Simulation summary

Y₃In₂N₅ (Immm); r²SCAN; unit cell volume 278.4 Å³; number of atoms in the cell 20; volume per atom 13.92 Å³
BiCo₂GaO₅ (Pbca); r2SCAN+U+rVV10; unit-cell volume 928.8 Å³; number of atoms in the cell 72; volume per atom 12.90 Å³
WCu3 (Immm); r²SCAN; unit cell volume 100.4 Å³; number of formula units Z 2; volume per atom 12.55 Å³
Ca₃Zn₂Sn (Cmmm); r²SCAN; unit cell volume (Z = 2) 309.1 Å³
Sc₄C₂As (Cmcm); GGA-PBEsol; conventional cell volume (Z = 4) 438.2 Å³
LaSbN₂I₂ (Pmm2); vdW-DF; unit cell volume 186.4 Å³; number of formula units Z 1
ordered Cd₀.₂₅Zn₀.₇₅O (P-4m2); GGA-PBEsol; volume of the unit cell 102.6 Å³; number of atoms in the cell 8
CaNbB₄ (P6/mmm); PET-OMat-S (machine-learned potential); unit-cell volume (6 atoms) 63.34 Å³